Task: estimate the r2SCAN with HSE06 band edges result for a silicon-on-arsenic substitution in LiAsF6 (space group No. 148) (defect formation energy minimized over growth conditions) (remark: further charges may be stable).
Answer: formation energy with Fermi level at valence band top (charge 0) 0.28 eV and formation energy with Fermi level at valence band top (charge -1) 4.42 eV

Q: What does r2SCAN with HSE06 band edges give for antisite copper on the silver sublattice in AgCu2PSe4 (space group No. 121) (defect formation energy minimized over growth conditions)?
A: The formation energy with Fermi level at valence band top (charge 0) is 0.14 eV and the formation energy with Fermi level at valence band top (charge -2) is 3.56 eV.

Task: estimate the r2SCAN+rVV10 with HSE06 band edges result for the selenium vacancy in GeSiSe3 (space group No. 12) (most favourable growth environment for this defect, position 4i, (x, y, z) = (0.31, 0, 0.12)) (remark: further charges may be stable; From another starting structure this defect rearranged the whole cell, so a lower form exists, its energies are upper limits, and its levels may be wrong).
Answer: formation energy with Fermi level at valence band top (charge +2) 1.57 eV, formation energy with Fermi level at valence band top (charge +1) 1.15 eV and formation energy with Fermi level at valence band top (charge 0) 0.69 eV

Task: estimate the r2SCAN with HSE06 band edges result for the lithium vacancy in alpha-Li3AlF6 (4a position (0.13, 0.65, 0.49), optimal growth conditions for forming this defect) (remark: further charges may be stable).
Answer: formation energy with Fermi level at valence band top (charge 0) 0.71 eV and formation energy with Fermi level at valence band top (charge -1) 3.72 eV